At the DFT-r2SCAN level, IrIn6 (space group P4/mmm) shows a Drude plasma energy ħΩ_p of 6.06 eV, a root-mean-square Fermi velocity of 8.85 ×10⁵ m/s, a ρ0 × λ of 13.4 ×10⁻¹⁶ Ω m², a minimum plasma frequency of 5.23 eV, a max. plasma freq. of 6.43 eV and a ρλ product along the best axis of 12.9 ×10⁻¹⁶ Ω m².